PBEsol run on K2SnGeTe4 (Fmm2) finished: unit-cell volume = 1349 Å³, number of atoms in the cell = 32
r2SCAN run on HfV2TiSi8 (No. 8) finished: unit-cell volume = 337.3 Å³, number of formula units Z = 2, volume per atom = 14.06 Å³
HSE06+D3 run on P2Se2S (No. 36) finished: unit-cell volume (Z = 4) = 487.2 Å³
PBEsol run on Zr5MoN (Fd-3m) finished: unit-cell volume (Z = 16) = 2013 Å³, volume per atom = 17.97 Å³
HSE06 run on Hf2Sn (P63/mmc) finished: unit-cell volume = 128.4 Å³, number of formula units Z = 2
r2SCAN run on ZnInAlO4 (No. 160) finished: unit-cell volume (hexagonal axes, 21 atoms) = 234.7 Å³, volume per atom = 11.18 Å³
PBEsol run on SnSiO3 (No. 155) finished: unit-cell volume (hexagonal axes, 30 atoms) = 336.5 Å³, volume per atom = 11.22 Å³
r2SCAN run on HfTiW2C4 (No. 164) finished: unit-cell volume = 85.20 Å³, number of formula units Z = 1